Computed values

Formula	Space group	System	Functional	Remark	Result
CuNi	P3̄m1	2:2 superlattice	PBEsol+DMFT	-	γel 13.764 mJ/(mol K²)
MoRu₃Y₂	R3̄m	-	r²SCAN	-	distance to the convex hull 0.0 meV atom⁻¹; cohesion energy 5.75 eV per atom; DOS at the Fermi level 0.66 per eV per atom; band value of the electronic specific heat coefficient 9.36 mJ/(mol K²); density 8.78 g/cc
Ba₃Sr	P2/m	-	r²SCAN	-	distance to the convex hull 0.0 meV atom⁻¹; cohesion energy 2.00 eV per atom; DOS at the Fermi level 0.82 per eV per atom; band value of the electronic specific heat coefficient 7.76 mJ/(mol K²); density 3.26 g/cc
MoGeO2	C2/m	-3% biaxial strain in the (010) plane	PBEsol+DMFT	doubtful: differences from other cells or methods may come from unequal k-meshes, smearings or other settings	γel 3.152 mJ/(mol K²)
B2 AuEr	-	-	r²SCAN	4f levels left out	distance to the convex hull 32 meV atom⁻¹; DOS at the Fermi level 0.46 per eV per atom; band value of the electronic specific heat coefficient 2.16 mJ/(mol K²); density 13.67 g/cc; formation enthalpy with spin-orbit coupling -0.971 eV per atom
BCV₂	Cmcm	-	r2SCAN, harmonic	-	r2SCAN first phonon gap ω_top/ω_bottom (no gap = 1) 1.27; zero-point energy (ZPE) calculated with r2SCAN 83.4 meV atom⁻¹; entropy of lattice vibrations at 298 K at the r2SCAN level 54.8 J/(mol K)
CaCu₃O₁₂Sn₄	Im3̄	-	r²SCAN	-	Cv (T = 50 K) 54 J/(mol K); Cv (T = 100 K) 162 J/(mol K); Cv (T = 200 K) 308 J/(mol K); Cv (T = 298 K) 384 J/(mol K); Cv (T = 600 K) 464 J/(mol K); Cv (T = 1000 K) 486 J/(mol K)
Au₄Sr₃Zn₄	Immm	-	r²SCAN	-	distance to the convex hull 0.0 meV atom⁻¹; cohesion energy 2.87 eV per atom; DOS at the Fermi level 0.49 per eV per atom; band value of the electronic specific heat coefficient 12.8 mJ/(mol K²); density 8.47 g/cc; formation enthalpy with spin-orbit coupling -0.609 eV per atom
Cu₃Fe₂MgO₈	R3̄m	-	r²SCAN	-	distance to the convex hull 4 meV atom⁻¹; cohesion energy 4.62 eV per atom; DOS at the Fermi level 0.30 per eV per atom; band value of the electronic specific heat coefficient 9.9 mJ/(mol K²); density 5.35 g/cc
CaIn₂Mg₃	C2/m	-	r²SCAN	-	distance to the convex hull 39 meV atom⁻¹; cohesion energy 2.26 eV per atom; DOS at the Fermi level 0.34 per eV per atom; band value of the electronic specific heat coefficient 4.86 mJ/(mol K²); density 3.77 g/cc
Hf3Rh2Pt	P4/mmm	-	PBEsol+DMFT	-	γel 12.264 mJ/(mol K²)
CuP2O6	C2/c	-	r²SCAN	-	vibrational entropy at 50 K 11.7 J/(mol K); vibrational entropy at 100 K 38.7 J/(mol K); vibrational entropy at 200 K 96.3 J/(mol K); vibrational entropy at 298 K 145.8 J/(mol K); vibrational entropy at 600 K 263.7 J/(mol K); vibrational entropy at 1000 K 366.3 J/(mol K)
CrGeRuV	F4̄3m	-	r²SCAN	-	distance to the convex hull 59 meV atom⁻¹; cohesion energy 4.85 eV per atom; DOS at the Fermi level 0.43 per eV per atom; band value of the electronic specific heat coefficient 4.08 mJ/(mol K²); density 8.76 g/cc
laurionite-type BrHOPb	-	-	r²SCAN	-	vibrational entropy at 50 K 29.6 J/(mol K); vibrational entropy at 100 K 61.2 J/(mol K); vibrational entropy at 200 K 104.0 J/(mol K); vibrational entropy at 298 K 134.0 J/(mol K); vibrational entropy at 600 K 192.4 J/(mol K); vibrational entropy at 1000 K 238.0 J/(mol K)
CuHfS₄Y	Imma	-	r²SCAN	-	Cv (T = 50 K) 44.1 J/(mol K); Cv (T = 100 K) 95.9 J/(mol K); Cv (T = 200 K) 144.9 J/(mol K); Cv (T = 298 K) 160.3 J/(mol K); Cv (T = 600 K) 170.8 J/(mol K); Cv (T = 1000 K) 172.9 J/(mol K)
PtRh₃Zn₄	P4/mmm	-	r²SCAN	-	distance to the convex hull 15 meV atom⁻¹; cohesion energy 3.98 eV per atom; DOS at the Fermi level 0.35 per eV per atom; band value of the electronic specific heat coefficient 6.64 mJ/(mol K²); density 11.79 g/cc; formation enthalpy with spin-orbit coupling -0.488 eV per atom
Ga₃Zn₂	P3̄m1	-	r²SCAN	-	distance to the convex hull 120 meV atom⁻¹; cohesion energy 2.17 eV per atom; DOS at the Fermi level 0.32 per eV per atom; band value of the electronic specific heat coefficient 3.80 mJ/(mol K²); density 6.35 g/cc
Y2ZnGa3	Fmmm	-	r²SCAN	-	distance to the convex hull 25 meV atom⁻¹; cohesion energy 3.74 eV per atom; DOS at the Fermi level 0.49 per eV per atom; band value of the electronic specific heat coefficient 6.90 mJ/(mol K²); density 6.20 g/cc
CrNi2Cu	P4/mmm	-	r²SCAN	-	distance to the convex hull 23 meV atom⁻¹; cohesion energy 4.15 eV per atom; DOS at the Fermi level 0.58 per eV per atom; band value of the electronic specific heat coefficient 5.44 mJ/(mol K²); density 8.62 g/cc
AlPdSm	Pnma	-	r²SCAN	-	distance to the convex hull 0.0 meV atom⁻¹; DOS at the Fermi level 0.47 per eV per atom; band value of the electronic specific heat coefficient 3.30 mJ/(mol K²); density 7.65 g/cc
SSe₄Sr₅	I4/mmm	-	r2SCAN+rVV10	-	vibrational entropy at 50 K 45 J/(mol K); vibrational entropy at 100 K 146 J/(mol K); vibrational entropy at 200 K 294 J/(mol K); vibrational entropy at 298 K 388 J/(mol K); vibrational entropy at 600 K 560 J/(mol K); vibrational entropy at 1000 K 686 J/(mol K)
CoPt	-	thin (001)-oriented layer, approx. thickness 7 Å, Pd instead of the outermost Pt	PBEsol+DMFT	-	γel 64.48 mJ/(mol K²)
InLu₂Ni₂	Cmmm	-	r²SCAN	-	distance to the convex hull 0.0 meV atom⁻¹; cohesion energy 4.63 eV per atom; DOS at the Fermi level 0.49 per eV per atom; band value of the electronic specific heat coefficient 5.75 mJ/(mol K²); density 10.15 g/cc
Au9In4	-	-	r²SCAN	-	relative formation volume ΔVf/V_elements -6.54 %; enthalpy of formation -188.4 kJ/mol; energy relative to competing phases 29.0 kJ/mol